{"compound": "amorphous 73.4SiO2-20.9Al2O3-5.7B2O3 (mol%)", "method": "r²SCAN+rVV10", "remark": "a learned potential made the glass; this method failed its lab check; its conductivities tend to be low", "k_AF (T = 300 K) [W/m·K]": 0.927, "thermal diffusivity α at room temperature [mm²/s]": 0.497}
{"compound": "a-Si0.95Ca0.05O0.743N0.805", "method": "r²SCAN+rVV10", "remark": "a learned potential made the glass; this method failed its lab check; its conductivities tend to be low", "k_AF (T = 300 K) [W/m·K]": 1.14, "thermal diffusivity α at room temperature [mm²/s]": 0.572}